Simulation summary

cubic MnBe [Pm-3m], double counting: fixed, kelvin: 600 by PBEsol+DMFT at 600 K with a fixed double counting → relative DMFT spectral weight of the magnetic ions at the poorer gap edge (taken as 0 for no gap or a gap set by a wide band) 0.0 %
VCrIr6 [Fm-3m], double counting: fixed, kelvin: 600 by PBEsol+DMFT at 600 K with a fixed double counting → relative DMFT spectral weight of the magnetic ions at the poorer gap edge (taken as 0 for no gap or a gap set by a wide band) 0.0 %
orthorhombic Sr2Ca2Mn3O9 [Imm2], double counting: following, kelvin: 600 by PBEsol+DMFT at 600 K → relative DMFT spectral weight of the magnetic ions at the poorer gap edge (taken as 0 for no gap or a gap set by a wide band) 47 %
tetragonal NdCrOS [P4/nmm], double counting: following, kelvin: 600 by PBEsol+DMFT at 600 K (remark: 4f levels left out) → relative DMFT spectral weight of the magnetic ions at the poorer gap edge (taken as 0 for no gap or a gap set by a wide band) 44 %
tetragonal MnTi3N3 [P4/mmm], double counting: following, kelvin: 600 by PBEsol+DMFT at 600 K → relative DMFT spectral weight of the magnetic ions at the poorer gap edge (taken as 0 for no gap or a gap set by a wide band) 0.0 %
orthorhombic SrCuO2, double counting: following, kelvin: 600 by PBEsol+DMFT at 600 K → relative DMFT spectral weight of the magnetic ions at the poorer gap edge (taken as 0 for no gap or a gap set by a wide band) 49 %
RaVHO2 [P4/mmm], u: 7.5, double counting: following, kelvin: 600 by PBEsol+DMFT at 600 K with U = 7.5 eV → relative DMFT spectral weight of the magnetic ions at the poorer gap edge (taken as 0 for no gap or a gap set by a wide band) 84 %
orthorhombic Mn3Co3B2 [Amm2], double counting: fixed, kelvin: 600 by PBEsol+DMFT at 600 K with a fixed double counting → relative DMFT spectral weight of the magnetic ions at the poorer gap edge (taken as 0 for no gap or a gap set by a wide band) 0.0 %
La2Mn2O3S2 [I4/mmm], double counting: following, kelvin: 600 by PBEsol+DMFT at 600 K → relative DMFT spectral weight of the magnetic ions at the poorer gap edge (taken as 0 for no gap or a gap set by a wide band) 34 %
tetragonal SrCrHO2 [P42/mmc], double counting: following, kelvin: 600 by PBEsol+DMFT at 600 K → relative DMFT spectral weight of the magnetic ions at the poorer gap edge (taken as 0 for no gap or a gap set by a wide band) 70 %
monoclinic Co(BF4)F [C2/c], double counting: following, kelvin: 600 by PBEsol+DMFT at 600 K → relative DMFT spectral weight of the magnetic ions at the poorer gap edge (taken as 0 for no gap or a gap set by a wide band) 92 %, mean persistent Co moment (DMFT) 2.9 Bohr magnetons
rhombohedral Ba4CaTc3O12 [R-3m], double counting: following, kelvin: 600 by PBEsol+DMFT at 600 K → relative DMFT spectral weight of the magnetic ions at the poorer gap edge (taken as 0 for no gap or a gap set by a wide band) 0.0 %
monoclinic LiCoBO3 [Cc], double counting: following, kelvin: 600 by PBEsol+DMFT at 600 K → relative DMFT spectral weight of the magnetic ions at the poorer gap edge (taken as 0 for no gap or a gap set by a wide band) 87 %, mean persistent Co moment (DMFT) 2.9 Bohr magnetons
LaAc3Fe4O12 [Im-3], double counting: following, kelvin: 600 by PBEsol+DMFT at 600 K → relative DMFT spectral weight of the magnetic ions at the poorer gap edge (taken as 0 for no gap or a gap set by a wide band) 45 %
orthorhombic MgAlCrO4 [Imma] by PBEsol+DMFT at 600 K → relative DMFT spectral weight of the magnetic ions at the poorer gap edge (taken as 0 for no gap or a gap set by a wide band) 82 %, mean persistent Cr moment (DMFT) 2.9 Bohr magnetons
tetragonal FeGeAs2 [I-42d], double counting: fixed, kelvin: 600 by PBEsol+DMFT at 600 K with a fixed double counting → relative DMFT spectral weight of the magnetic ions at the poorer gap edge (taken as 0 for no gap or a gap set by a wide band) 0.0 %
cubic Zr6Fe14Co8Zn [Fm-3m], double counting: fixed, kelvin: 600 by PBEsol+DMFT at 600 K with a fixed double counting → relative DMFT spectral weight of the magnetic ions at the poorer gap edge (taken as 0 for no gap or a gap set by a wide band) 0.0 %
cubic Sc2CoNi3Sn2 [Pn-3m], double counting: fixed, kelvin: 600 by PBEsol+DMFT at 600 K with a fixed double counting → relative DMFT spectral weight of the magnetic ions at the poorer gap edge (taken as 0 for no gap or a gap set by a wide band) 0.0 %
cubic ZnMn2Se4 [Fd-3m], double counting: fixed, kelvin: 600 by PBEsol+DMFT at 600 K with a fixed double counting → relative DMFT spectral weight of the magnetic ions at the poorer gap edge (taken as 0 for no gap or a gap set by a wide band) 0.0 %
γ′-Ni3Ga by PBEsol+DMFT at 600 K with a fixed double counting → relative DMFT spectral weight of the magnetic ions at the poorer gap edge (taken as 0 for no gap or a gap set by a wide band) 0.0 %
L12 Ni3Pd [Pm-3m], double counting: fixed, kelvin: 600 by PBEsol+DMFT at 600 K with a fixed double counting → relative DMFT spectral weight of the magnetic ions at the poorer gap edge (taken as 0 for no gap or a gap set by a wide band) 0.0 %
spinel ZnCr2Se4, u: 4.6, double counting: following, kelvin: 600 by PBEsol+DMFT at 600 K with U = 4.6 eV → relative DMFT spectral weight of the magnetic ions at the poorer gap edge (taken as 0 for no gap or a gap set by a wide band) 37 %
spinel CaCr2O4, double counting: following, kelvin: 600 by PBEsol+DMFT at 600 K → relative DMFT spectral weight of the magnetic ions at the poorer gap edge (taken as 0 for no gap or a gap set by a wide band) 83 %, mean persistent Cr moment (DMFT) 2.9 Bohr magnetons
Co2MnGe [Fm-3m], double counting: fixed, kelvin: 1200 by PBEsol+DMFT at 1200 K with a fixed double counting → relative DMFT spectral weight of the magnetic ions at the poorer gap edge (taken as 0 for no gap or a gap set by a wide band) 0.0 %